Calculated properties

RhNi12Co3 (P4/mmm, #123) | DFT-r2SCAN | average QTAIM atomic volume of Co: 10.4 Å³ | average QTAIM atomic volume of Ni: 10.7 Å³ | average QTAIM atomic volume of Rh: 14.4 Å³